AgAu3Sn (space group Cmcm, No. 63) by r²SCAN → ε_2^inter(0.5 eV) 81, ε_2^inter(0.75 eV) 57, ε_2^inter(1 eV) 48, ε_2^inter(1.25 eV) 36, ε_2^inter(1.5 eV) 33, ε_2^inter(2 eV) 19
Cl5Cs2OPa (space group I4mm, No. 107) by r²SCAN+rVV10 → pressure coefficient of the band gap dE_g/dP -22.6 meV/GPa, calculated band gap volume deformation potential 0.31 eV, calculated volume deformation potential of the minimum direct band gap 0.28 eV, bulk modulus (K) 13.9 GPa
CsPd2S3 (space group R-3m, No. 166) by r²SCAN+rVV10 → calculated smallest direct gap 1.17 eV
AgSeS2O8 (space group C2/m) by r²SCAN+rVV10 (remark: has imaginary modes; without LO-TO splitting) → ω_max(Γ) 1326 cm⁻¹
UNi2B2C (space group I4/mmm) by r²SCAN → ε_2^inter(3 eV) 12, ε_2^inter(5 eV) 7.1
AsAu2InS4 (space group P1, No. 1) by PET-OMat-S+D3(BJ) (machine-learned potential) → lowest zone-centre optic mode frequency (negative when imaginary) 34.92 cm⁻¹
CaF2 (space group Fm-3m), Na on Ca's site next to Y on Ca's site by HSE (remark: the host may rearrange around Na_Ca–Y_Ca(-2); shallow levels aren't counted) → most negative thermodynamically stable charge state -2 e
Ta3Nb2W (space group Imma) by r²SCAN → density of states at the Fermi level with spin-orbit coupling 1.13 per eV per atom, cohesive energy per atom with spin-orbit coupling (SOC) 7.17 eV per atom